Ba2 O32 Ta15 (R-3) by r2SCAN meta-GGA => heat capacity C_v at 50 K 162 J/(mol K), heat capacity C_v at 100 K 402 J/(mol K), heat capacity C_v at 200 K 755 J/(mol K), heat capacity C_v at 298 K 941 J/(mol K), heat capacity C_v at 600 K 1137 J/(mol K), heat capacity C_v at 1000 K 1191 J/(mol K)
Cu3 Ni7 (C2/m) by PBEsol+DMFT => coefficient of the T-linear term in the electronic heat capacity 113.6 mJ/(mol K²)
Al5 Pd6 Ti1 (Immm) by r2SCAN meta-GGA => E above hull 44 meV atom⁻¹, atomisation energy per atom 4.77 eV per atom, DOS at the Fermi level 0.46 per eV per atom, bare electronic specific heat coefficient γ 12.8 mJ/(mol K²), volumetric mass density 7.85 g cm⁻³
Cu2 Hf1 Zn3 (P63/mmc) by r2SCAN meta-GGA => E above hull 44 meV atom⁻¹, atomisation energy per atom 3.26 eV per atom, DOS at the Fermi level 0.36 per eV per atom, bare electronic specific heat coefficient γ 5.10 mJ/(mol K²), volumetric mass density 9.63 g cm⁻³, formation energy E_f calculated with spin–orbit coupling (SOC) -0.164 eV per atom
B4 Mn3 (Immm), +2% equibiaxial strain in (010) by PBEsol+DMFT => coefficient of the T-linear term in the electronic heat capacity 74.13 mJ/(mol K²)
Co1 Fe3 N4 (P-43m) by PBEsol+DMFT => coefficient of the T-linear term in the electronic heat capacity 13.360 mJ/(mol K²)
La2Au4Zn3Al (P-4m2) by r2SCAN meta-GGA => E above hull 14 meV atom⁻¹, atomisation energy per atom 3.62 eV per atom, DOS at the Fermi level 0.65 per eV per atom, bare electronic specific heat coefficient γ 15.2 mJ/(mol K²), volumetric mass density 10.33 g cm⁻³, formation energy E_f calculated with spin–orbit coupling (SOC) -0.684 eV per atom
ordered Ba2.5Sr0.5Bi2 (C2/m) by r2SCAN+rVV10 => E above hull 75 meV atom⁻¹, atomisation energy per atom 3.42 eV per atom, DOS at the Fermi level 0.07 per eV per atom, bare electronic specific heat coefficient γ 0.80 mJ/(mol K²), volumetric mass density 5.90 g cm⁻³, formation energy E_f calculated with spin–orbit coupling (SOC) -1.080 eV per atom
CaF2-type NiSi2 by PBEsol+DMFT at 600 K with a fixed double counting => spectral weight on magnetic ions normalised to the total at the poorer edge of the DMFT energy gap, assigned 0 if there is no gap or a broad band sets it 0.00 %, electronic heat capacity coefficient by DMFT 2.13 mJ/(mol K²)
Zr2VC3 (P4/mmm) by PBEsol+DMFT => coefficient of the T-linear term in the electronic heat capacity 7.314 mJ/(mol K²)
Cu2 Ge4 La3 (C2/m) by r2SCAN meta-GGA => E above hull 0.0 meV atom⁻¹, atomisation energy per atom 4.72 eV per atom, DOS at the Fermi level 0.47 per eV per atom, bare electronic specific heat coefficient γ 9.90 mJ/(mol K²), volumetric mass density 6.85 g cm⁻³
glassy boron magnesium silicon calcium oxide (Mg/(B+Mg+Si+Ca) = 0.26, Si/(B+Mg+Si+Ca) = 0.13, Ca/(B+Mg+Si+Ca) = 0.1) by r2SCAN+rVV10 (remark: a learned potential made the glass) => vibrational entropy at 300 K 1.70 k_B per atom, ZPE 108 meV atom⁻¹
Ce2 La3 N6 Pu1 (C2/m) by r2SCAN meta-GGA => E above hull 12 meV atom⁻¹, atomisation energy per atom 5.90 eV per atom, DOS at the Fermi level 0.55 per eV per atom, bare electronic specific heat coefficient γ 15.7 mJ/(mol K²), volumetric mass density 8.30 g cm⁻³, formation energy E_f calculated with spin–orbit coupling (SOC) -1.599 eV per atom
Hg3 Ho1 (P63/mmc) by r2SCAN meta-GGA (remark: 4f levels left out) => E above hull 0.0 meV atom⁻¹, DOS at the Fermi level 0.44 per eV per atom, bare electronic specific heat coefficient γ 4.16 mJ/(mol K²), volumetric mass density 13.85 g cm⁻³, formation energy E_f calculated with spin–orbit coupling (SOC) -0.438 eV per atom
In2 Pd8 Sn1 (Immm) by r2SCAN meta-GGA => E above hull 58 meV atom⁻¹, atomisation energy per atom 4.18 eV per atom, DOS at the Fermi level 0.32 per eV per atom, bare electronic specific heat coefficient γ 8.2 mJ/(mol K²), volumetric mass density 10.7 g cm⁻³, formation energy E_f calculated with spin–orbit coupling (SOC) -0.457 eV per atom
Ba2 Cu2 O3 S1 (Fmmm) by PBEsol+DMFT => coefficient of the T-linear term in the electronic heat capacity 5.864 mJ/(mol K²)